monoclinic TiZrSe₂Te₂ [P2/m]
functional: r2SCAN+D3(BJ)
average interlayer distance d: 6.498 angstrom